PET-OMat-S (machine-learned potential) predicts that Rb<sub>2</sub>SnPbAsBi (Pm) has an energy relative to the P3m1 order with 0% unlike pairs of 0.200 meV/atom.